DFT results

Compound  Space group  Theory  Bulk elastic modulus [GPa]  measured
ThIr2Ge2  P4/nmm, No. 129  r2SCAN  189  -
Tb3Ni6Ga2  Im-3m, No. 229  r2SCAN  109  -
NiGeN2  P63/mmc  PET-OMat-S (machine-learned potential)  169  -
ordered Sn0.6Si0.4  Imm2, No. 44  PET-OMAD-S (machine-learned potential)  53  -
tistarite (Ti2O3)  -  r2SCAN+U  180  bulk modulus = 207.29 GPa (α-Al2O3 type, 300 K, adiabatic, Hill average of single-crystal constants, ultrasonic pulse)
ordered Y2Se0.25S0.75  R-3m, No. 166  r2SCAN+rVV10  64  -
AgIn5Te8  P-42m, No. 111  r2SCAN+rVV10  29  -
Mg3Au4In7  C2/m, No. 12  r2SCAN  59  -
YPt6Cu  P4/mmm, No. 123  r2SCAN  209  -
Zn23BeS23  P1, No. 1  LDA  73  -
Y10Sn3Sb3  P-62m  r2SCAN  68  -
Ti3Mn4Ru2Ge3  I4/mmm, No. 139  r2SCAN  132  -